First-principles data

We ran r²SCAN+rVV10 on triclinic C₂₈H₃₄ in P1̄ and found that its modulus of elasticity in shear is 4.1 GPa, its Young's modulus E is 11.1 GPa, its Poisson ratio is 0.34, its calculated density is 1.18 g/cm^3, its bulk modulus of elasticity is 10.3 GPa and its universal anisotropy is 12.
We ran r²SCAN shifted to the HSE06 gap+SOC on trigonal KPbScCl₆ in P3̄1c and found that its refractive index at 589 nm (E ⊥ c) is 1.87 and its refractive index for 589 nm light polarised parallel to the c-axis is 1.79.
When orthorhombic MgVO₃ in Cmcm (temperature: 300) is calculated with Boltzmann equation in PBEsol, the average fractional linewidth Γ/ω at T = 300 K from the phonon BTE with PBEsol force constants is 1.91 % and the interband tunnelling share of κ_lat at 300 K (Boltzmann equation, PBEsol functional) is 3.16 %.
We ran DFT-r2SCAN on tetragonal La₂Rh₅Ga₂Sn in P4/mbm and found that its 4s orbital population per Ga atom (occupied states) is 1.1, its gallium 4s band centre (filled states only, Fermi level at zero) is -7.31 eV, its 4p orbital population per Ga atom (occupied states) is 2.0, its gallium 4p band centre (filled states only, Fermi level at zero) is -3.33 eV, its 5s orbital population per Sn atom (occupied states) is 1.3 and its tin 5s band centre (filled states only, Fermi level at zero) is -7.95 eV.